CrAu3 (Pm-3m) / HSE06 / total spin moment 4.75 μB per formula unit
CeLuNp2O6 (P1) / r²SCAN / total spin moment 9.0 μB per formula unit